DFT results

When V5Ru3 (P4/mmm) is calculated with rVV10, the unit cell volume (8 atoms) is 109.5 Å³ and the volume per atom is 13.68 Å³.
When AuCl₂Li (P4₂/mcm) is calculated with DFT (r2SCAN), the unit cell volume is 205.8 Å³ and the number of formula units Z is 2.
We ran DFT (r2SCAN) on CoNb₁₀Rh (C2/m) and found that its conventional cell volume is 406.2 Å³ and its number of formula units Z is 2.
When SSe₃W₂ (Cm) is calculated with DFT (r2SCAN), the cell volume is 509.8 Å³ and the number of formula units Z is 4.
When CaNi2Sn2 (C2/m) is calculated with DFT (r2SCAN), the unit cell volume is 201.9 Å³ and the number of atoms in the cell is 10.
When As₂Cr₃Si₄ (C222) is calculated with DFT-PBEsol, the unit cell volume is 228.1 Å³, the number of formula units Z is 2 and the volume per atom is 12.67 Å³.
When Al₆AsP₅ (Cm) is calculated with DFT (r2SCAN), the conventional cell volume (24 atoms) is 500.6 Å³.
We ran rMS-RPBEl on CdMg₅ (Amm2) and found that its unit cell volume is 272.8 Å³ and its number of formula units Z is 2.